{"formula": "cubic MnHg3Se4", "sg": "P-43m", "case": "spins ferromagnetic", "xc": "HSE06", "net magnetic moment μ [μB per atom]": 0.62}
{"formula": "monoclinic C6H12CaCoO12", "sg": "C2/c", "xc": "r²SCAN+U+rVV10", "ΔHf [eV atom⁻¹]": -1.17}